According to r2SCAN+rVV10, neutral V_P (next to 1 Ga and 3 In) in trigonal Ga4In2P3Sb3 (space group P3m1) (cell size N_atoms = 48) (remark: doubtful) has a net μ_spin per cell of 0.069 Bohr magnetons and a largest atomic spin magnetic moment of 0.008 Bohr magnetons.
According to r2SCAN+rVV10, Fdd2 Au2O3(100) on Fm-3m CdF2(111) has a work of interfacial separation of 0.57 J m-2, a minimum atom–atom distance between film and substrate of 2.03 Å and an interfacial dipole of 0.21 eV.
According to DFT (r2SCAN), orthorhombic AlCu2SrZn (space group Imm2) has a free-carrier plasma frequency of 5.69 eV, an rms Fermi velocity ⟨v_F²⟩^(1/2) of 7.78 ×10⁵ m/s, a ρ·λ of 12.3 ×10⁻¹⁶ Ω m², a lowest plasma frequency ωp of 4.37 eV, a ħω_p (max) of 6.64 eV and a resistivity × MFP along the best axis of 9.19 ×10⁻¹⁶ Ω m².
According to DFT (r2SCAN), monoclinic AsBa2Pt6Sn (space group C2/m) has a Fermi-level DOS projected onto Ba 5d orbitals (per eV per Ba atom) of 0.17, a Fermi-level DOS projected onto Pt 5d orbitals (per eV per Pt atom) of 0.24, a Fermi-level DOS projected onto Sn 5s orbitals (per eV per Sn atom) of 0.021, a Fermi-level DOS projected onto Sn 5p orbitals (per eV per Sn atom) of 0.35, a Fermi-level DOS projected onto As 4s orbitals (per eV per As atom) of 0.045 and a Fermi-level DOS projected onto As 4p orbitals (per eV per As atom) of 0.34.
According to DFT (r2SCAN), the (013) facet of orthorhombic Ge2Mo3Si4 (space group Immm) has a γ_surf of 2.1 J m-2.
At the DFT (r2SCAN) level, θ-CuGa2 (space group P4/mmm) shows a bulk modulus of 96 GPa.
At the r2SCAN+U level, MnTaO4 (space group C2/m) (at 600 K) shows a 50% quantile of the κL-weighted phonon frequency distribution for a 100 nm grain size of 80 cm-1 and a 90% quantile of the κL-weighted phonon frequency distribution for a 100 nm grain size of 331 cm-1.
According to DFT (PBEsol), tetragonal Al9NiRu2Ta4 (space group P4mm) (under biaxial strain of -3% in the (001) plane) has a calculated E_gap of 0.0 eV.
At the DFT (r2SCAN) level, rhombohedral CuNi4Sn2Y (space group R-3m) shows an imaginary part of the interband dielectric function at 3 eV of 6.4 and an imaginary part of the interband dielectric function at 5 eV of 7.6.
At the r2SCAN+rVV10 level, Y_Sn in 4H-S2Sn (space group P63mc) (on 1 of 8 sublattice sites) shows an a of 3.709 Å, a unit cell dimension c of 11.58 Å, a mean distance between the dopant and its 6 nearest neighbours of 2.691 Å and a lattice volume change on a per-atom basis of -0.476 %.
At the the study of a defect in HSE06 (with r2SCAN's lattice and size correction) level, N_i in alpha-C3Mg2 shows a donor level below the CBM (HSE06) of 1.62 eV, a defect acceptor charge transition level (CTL) relative to EV from the HSE06 hybrid functional of 1.54 eV and a HSE06 depth of the defect's deepest level from the nearer band edge of 0.89 eV.
According to DFT (PBEsol), rhombohedral Ga2In2N5Sc (space group R3m) has a minimum optical phonon frequency ω_min at the Γ point (imaginary modes negative) of 52.54 cm-1.
According to HSE06+BSE, cubic Mg4O8SiTi (space group F-43m) has a binding energy of the lowest zero-momentum exciton of 1.847 eV, a photon energy of the first optically allowed exciton resonance of 4.758 eV and a refractive index at λ = 589 nm from the Bethe–Salpeter equation of 1.861.
According to r2SCAN+U, the (01-12) facet of selenate jarosite Fe3H6KO14Se2 (top layer O, then 3 O and, on the other side, top layer 2 O, then 2 H) has a surface energy averaged over both terminations of 0.57 J m-2, an occupied surface-state energy relative to the VBM of 0.59 eV and a mean surface stress (fxx + fyy)/2 (tension positive) of 0.6 N/m.
According to DFT (r2SCAN), LiPdF6 (space group R-3) has a density of states at the Fermi level of 0.63 per eV per atom.
At the DFT (r2SCAN) level, Bi2InNbO7 (space group Imma) shows an elastic modulus c44 of 81.2 GPa, an elastic modulus c55 of 50.5 GPa and an elastic modulus c66 of 76.4 GPa.
At the DFT (r2SCAN) level, monoclinic CoNiSc4 (space group C2/c) shows a calculated E_gap of 0.0 eV.
At the r2SCAN+U level, MnSnF4 (space group P-1) shows a me* at 8° from c of 0.48 m_0, an effective mass mn* for electrons 22° away from [110] of 0.81 m_0 and an effective mass mn* for electrons 13° away from [1−10] of 0.85 m_0.
According to r2SCAN+rVV10 shifted to the HSE06 gap, AsF5 (space group I4/m) has a direct absorption onset at α = 1 μm⁻¹ of 7.23 eV, a calculated blueshift of the absorption onset from the bandgap of 0.51 eV, a direct absorption onset at α = 10 μm⁻¹ of 7.60 eV, a direct absorption coefficient at 589 nm of 0.00 per μm and an ideal PCE at 0.5 μm absorber thickness (direct transitions only) of 0.0 %.
According to DFT (PBEsol), AgNi (space group Pm-3m) has a c12 of 158.5 GPa, a c44 of 104.1 GPa, a largest atomic spin magnetic moment of 0.192 Bohr magnetons and a Voigt-Reuss-Hill Poisson ratio ν_VRH of 0.403.
According to r2SCAN+U, triclinic CrLa3O12Ti3 (space group P1) has a D_calc of 5.71 g/cc.
At the DFT (r2SCAN) level, CaAg4Si2 (space group Cmmm) shows a 4d orbital population per Ag atom (occupied states) of 9.8, an occupied Ag 4d band centre relative to EF of -5.16 eV, a 3p orbital population per Si atom (occupied states) of 3.5 and an occupied Si 3p band centre relative to EF of -3.20 eV.
According to hybrid DFT (HSE06), trigonal Mo2S4Se2V (space group P3m1) has an optical dielectric constant of 12.4, a refractive index (RI) of 3.53, a refractive index anisotropy (Δn) of 1.732, a below-bandgap Fresnel reflectance of 0.312 and a clamped-ion polarisability of 32.9 Å³ per formula unit.
According to hybrid DFT (HSE06), Ag2SbAsS4 (space group Imma) has a calculated E_gap of 0.3 eV.